formula  space group  case  theory  result
IrNiPd4  Amm2  biaxially strained by -0.75% in the (001) plane  PBEsol+DMFT  largest lasting moment of a d shell in the paramagnet 0.761 μB; largest instantaneous moment of a d shell 1.035 μB
CuS2 (copper disulphide)  R-3m  neutral Cu vacancy defect (VCu), 24 atoms/cell  PBEsol+DMFT  largest lasting moment of a d shell in the paramagnet 0.020 μB; largest instantaneous moment of a d shell 0.493 μB
LaPd2Pt2Ag  Imm2  -  PBEsol+DMFT  largest lasting moment of a d shell in the paramagnet 0.039 μB; largest instantaneous moment of a d shell 0.758 μB; mass enhancement of the quasiparticles 1.025
MnCu2O5  C2/m  neutral Mn-on-Cu antisite (4-fold site), 32-atom cell  PBEsol+DMFT  largest lasting moment of a d shell in the paramagnet 2.931 μB; largest instantaneous moment of a d shell 3.130 μB
FeNi6  R-3m  -  PBEsol+DMFT  largest lasting moment of a d shell in the paramagnet 2.002 μB; largest instantaneous moment of a d shell 2.479 μB
Ni6SiSb  P4/mmm  -  PBEsol+DMFT  largest lasting moment of a d shell in the paramagnet 0.081 μB; largest instantaneous moment of a d shell 1.015 μB; mass enhancement of the quasiparticles 1.393
Ni3Ag  Pm-3m  -  PBEsol+DMFT  largest lasting moment of a d shell in the paramagnet 0.409 μB; largest instantaneous moment of a d shell 1.020 μB; mass enhancement of the quasiparticles 2.853
Tl2MnSiS4  I-42m  -  PBEsol+DMFT  largest lasting moment of a d shell in the paramagnet 4.786 μB; largest instantaneous moment of a d shell 4.808 μB